Within r2SCAN+D3(BJ), Li<sub>2</sub>O (Pn-3m) is found to have a volume of the unit cell of 70.04 Å³ and a number of formula units Z of 2.

Within MACE-MPA-0 (machine-learned potential), alpha-Ti<sub>3</sub>Au is found to have a volume of the unit cell of 67.30 Å³, a number of formula units Z of 1 and a volume per atom of 16.82 Å³.

BiSb3STe5 (R3m) was studied in DFT (LDA), where its volume of the unit cell (hexagonal axes) equals 892.9 Å³ and its number of formula units Z equals 3.

Within DFT-r2SCAN, KGe<sub>2</sub>H (P3m1) is found to have a volume of the unit cell (Z = 1) of 86.68 Å³.

BaLuO<sub>6</sub>I (P312) was studied in DFT-r2SCAN, where its volume of the unit cell equals 148.8 Å³ and its number of atoms in the cell equals 9.

Within DFT-r2SCAN, YMn2Co (Cmcm) is found to have a volume of the unit cell of 600.6 Å³ and a number of formula units Z of 8.

K<sub>2</sub>SrF<sub>4</sub> (Pbam) was studied in DFT-r2SCAN, where its volume of the unit cell equals 264.5 Å³, its number of atoms in the cell equals 14 and its volume per atom equals 18.89 Å³.

Sc2GeTe4 (C2/m) was studied in DFT-HSE06, where its volume of the unit cell (14 atoms) equals 418.8 Å³ and its volume per atom equals 29.91 Å³.